Computed values

Within r²SCAN, Li3Hg (Pm-3m, no. 221) is found to have a width of the clear window above the lowest plasmon of 0.11 eV, a width of the hyperbolic range of photon energy of 0.00 eV, a chroma C* of 0.0, a lightness L* of 96, a redness a* of 0.00 and a yellowness b* of 0.0.

Na4Bi3 (Immm) was studied in r²SCAN, where its width of the clear window above the lowest plasmon equals 0.01 eV, its width of the hyperbolic range of photon energy equals 2.37 eV, its chroma C* equals 5, its lightness L* equals 81, its redness a* equals 1 and its yellowness b* equals -5.